Computed values

When rhombohedral In$_3$GaGe$_4$O$_{14}$ [R$\bar{3}$m] is calculated with HSE06, the mass density is 6.876 g/cm³, the average nearest-neighbor distance is 1.914 Å, the lattice constant a is 6.841 Å, the length of lattice vector c is 16.60 Å, the average distance d$_{avg}$ from In to the 2 nearest atoms is 2.153 Å and the average distance d$_{avg}$ from Ga to the 2 nearest atoms is 1.908 Å.